First-principles data

formula & symmetry & case & functional & remark & E$_{surf}$ [J/m^2] \\
\hline
CsK$_2$At$_3$ & P$\bar{3}$m1 & (10$\bar{1}$0) surface plane, 13.5 Å thick film & DFT (r2SCAN) & - & 0.26 \\
Mg9Hg8Br18 & P-3m1 & (01-11) surface & DFT (r2SCAN) & perhaps lowered by a distortion & 0.12 \\
BaNi$_2$Zn$_9$ & I4$_1$/amd & (110) surface plane, alternate slab termination, spin-restricted & DFT (r2SCAN) & - & 1.04 \\
ZrV$_4$Ru$_5$ & P4/mmm & (110) surface plane, 4.2 Å thick film & DFT-PBEsol & - & 2.55 \\
Cd$_5$OS$_4$ & I$\bar{4}$m2 & (100) surface plane, 4.1 Å thick film & r2SCAN+D3(BJ) & doubtful: the cells may differ in a second way, such as a distortion that only some of them made, so their differences needn't come from the stated change & 0.56 \\
FeB-type MnB & Pnma & (110) surface & DFT (r2SCAN) & - & 2.82 \\
Sc$_2$MgPd$_4$Al & P4/mmm & (101) surface plane, outermost layer half a plane of MgAl, subsurface 2 Pd & DFT (r2SCAN) & - & 1.56 \\
ordered Hg$_{0.25}$Cd$_{0.75}$S & P$\bar{4}$3m & (100) surface plane & r2SCAN+rVV10 & - & 0.53 \\
IrPSe & P2$_1$3 & (100) surface plane & DFT (r2SCAN) & - & 1.48 \\
CdZn2S3 & P31m & (10-10) surface, 5.8 Å film & r2SCAN+D3(BJ)-ATM & - & 0.59 \\
SrHOI & Pnma & (010) surface, 8.4 Å film & hybrid DFT (HSE06) & - & 0.38 \\
HfAu4Zn & C2/m & (100) surface, ending in Au over Au and HfZn & DFT (r2SCAN) & - & 1.43 \\
ordered Hf$_{0.75}$Zr$_{0.25}$N & P$\bar{6}$m2 & (10$\bar{1}$2) surface plane & DFT (r2SCAN) & - & 2.12 \\
CaY$_2$O$_4$ & Fd$\bar{3}$m & (311) surface plane & DFT (r2SCAN) & - & 1.37 \\
hexagonal BaBr$_2$ & P$\bar{6}$2m & (10$\bar{1}$0) surface plane, 7.3 Å thick film & vdW-DF-cx & doubtful: it includes the strain energy of another functional's geometry & 0.41 \\
Ba5ZnIn2 & Pbam & (010) surface, 14.1 Å film & DFT-PBEsol & - & 0.36 \\